Computed values

orthorhombic SrCuCo2F8 (0 1 0) [Cmmm], 7.2 Å thin film by PBEsol+DMFT => maximum long-time d-shell magnetic moment in the paramagnetic phase 2.927 Bohr magnetons, largest instantaneous d-electron local moment 2.939 Bohr magnetons
monoclinic La2NiGeO6 [C2/m] by HSE06 => maximum absolute local magnetic moment on Ni (atomic-sphere integration) 1.71 Bohr magnetons